Formula, Method, Remark, Phonon entropy S_ph (T = 300 K) [k_B per atom], Energy of zero-point motion [meV/atom]
"melt-quenched amorphous Si-Sr-Mg-O-N (cation ratio Si:Sr:Mg = 79:16:5, N/(N+O) = 0.54)", r²SCAN+rVV10, a learned potential made the glass, 1.67, 99.7
"melt-quenched amorphous Ge–As–Te–Se (43 at.% Ge, 9 at.% As, 25 at.% Te and 23 at.% Se)", r²SCAN+rVV10, a learned potential made the glass, 5.04, 24.7